DFT results

Crystal  Space group  Case  observed  Theory  Remark  Result
Ti3P-type Nb$_3$Si  P4$_2$/n, no. 86  -  -  DFT-r2SCAN  without LO-TO splitting  ω$_{max}$(Γ) 415 cm-1
La$_3$Pt$_2$Ge$_4$  C2/m, no. 12  -  -  DFT-r2SCAN  -  density of electronic states at ε$_F$ 0.49 per eV per atom
Nb$_3$Al$_4$  I4/mmm, no. 139  -  -  PET-OMat-S (machine-learned potential)  -  formation energy from the elements -0.11 eV/atom
Li$_2$MgB$_4$  R-3m, no. 166  spin-orbit: if heavy  -  anisotropic Eliashberg theory in r2SCAN  -  anisotropic Migdal–Eliashberg critical temperature T$_c$ (r²SCAN, SOC-corrected where applicable) 34.8 K
HfNa2SnTe4  P2/m  -  -  r2SCAN+rVV10  -  total DOS at the Fermi energy calculated with SOC 0.05 per eV per atom
MgH2  Pnma  -  MgH2 (PbO2 type): bulk modulus = 44 GPa  DFT-r2SCAN  -  bulk modulus B$_0$ 65 GPa
scheelite LuNbO4  I41/a  interstitial Lu, in the growth that favours it most  -  r2SCAN with HSE06 band edges  -  formation energy at the VBM for charge state +3 -5.58 eV; formation energy at the VBM for charge state +2 -2.13 eV; formation energy at the VBM for charge state +1 1.61 eV
Mn$_5$O$_8$  C2/m, no. 12  -  -  r2SCAN+U  -  energy offset ΔE to the next same-spin valence band 0.21 eV
Zr$_2$Ru  P4/mmm, no. 123  -  -  DFT-r2SCAN  -  ε$_2$ at 3 eV excluding the intraband (Drude) term 18; ε$_2$ at 5 eV excluding the intraband (Drude) term 11
NiAg$_2$CuO$_4$  P2/m, no. 10  under biaxial strain of +0.5% in the (001) plane  -  PBEsol+DMFT  -  largest long-lived d-shell local moment in the paramagnetic state 1.769 μ_B; maximum instantaneous local moment of a d shell 1.831 μ_B
Sr6BiAlB6O18  R-3, No. 148  -  -  DFT-r2SCAN  -  relative change in cell parameter a (%) for a relative volume change of 1% 0.41; per cent change in c-axis length for a unit-cell volume change of 1 per cent 0.18
MnTi$_2$S$_6$  P-3m1, no. 164  -  -  r2SCAN+rVV10  -  site-averaged Mn spin moment (incl. induced contributions) 3 μ_B